| compound | space group | functional | bulk modulus B [GPa] |
|---|---|---|---|
| PdRh4V5 | P4/mmm | HSE06 | 255 |
| Pd3Zn2O8 | C2/m | r2SCAN | 148 |
| Zn8AgSc3 | P3m1 | r2SCAN | 94 |
| ordered Hg0.5Zn0.5S | Pmc2_1 | PET-OMat-S (machine-learned potential) | 58 |
| tristrontium tungstate (Sr3WO6) | P2_1/c | r2SCAN | 117 |
| MnMgB4 | Cmmm | r2SCAN | 194 |
| Pd2ScSi2 | I4/mmm | PBEsol | 150 |
| AuAsF7 | P2_1/c | r2SCAN+rVV10 | 17 |
| ZnCuPdFeBa2As4 | Pccm | r2SCAN | 62 |
| InZn2Y3 | P4/mmm | r2SCAN | 65 |
| ordered Pd2Sn0.5Si0.5 | Pnma | r2SCAN+rVV10 | 167 |
| SnMg2La | P4/mmm | r2SCAN | 48 |
| ZnRhNb2 | Pmmm | r2SCAN | 192 |
| Zn11La3 | Immm | r2SCAN+rVV10 | 75 |
| Zr5S8 | C2/m | r2SCAN | 69 |
| LuZn2 | Imma | r2SCAN | 82 |